First-principles data

With r2SCAN, we obtain for Mg2C3 [Pnnm] a ∂Pa/∂T at constant strain at 300 K of 2.0 MPa/K, a thermal pressure coefficient along the b axis at 300 K of 2.3 MPa/K and a thermal pressure coefficient along the c axis at 300 K of 2.1 MPa/K.
Calculations on Sr3NiPtO6 [R-3c] with r²SCAN+U yield a ∂Pa/∂T at constant strain at 300 K of 4.4 MPa/K, a thermal pressure coefficient along the b axis at 300 K of 4.4 MPa/K and a thermal pressure coefficient along the c axis at 300 K of 4.5 MPa/K.
With r²SCAN+rVV10, we obtain for ZnSnSb2 [I-42d] a ∂Pa/∂T at constant strain at 300 K of 1.0 MPa/K, a thermal pressure coefficient along the b axis at 300 K of 1.0 MPa/K and a thermal pressure coefficient along the c axis at 300 K of 0.99 MPa/K.
With r2SCAN, we obtain for CoGe2 [Cmce] a ∂Pa/∂T at constant strain at 300 K of 5.6 MPa/K, a thermal pressure coefficient along the b axis at 300 K of 5.2 MPa/K and a thermal pressure coefficient along the c axis at 300 K of 5.1 MPa/K.